DFT results

r2SCAN meta-GGA run on NdRuO3 (Pnma) (remark: 4f moments left out) finished: max. atomic moment = 0.57 Bohr magnetons, magnetization = 0.00 T, energy change from FM to the most stable non-FM ordering = -8 meV per magnetic atom
r2SCAN meta-GGA run on SrCu4O3 (Pmma) finished: max. atomic moment = 0.51 Bohr magnetons, magnetization = 0.00 T, magnitude of the spin polarisation P at the Fermi energy = 0.00 %, energy change from FM to the most stable non-FM ordering = -96 meV per magnetic atom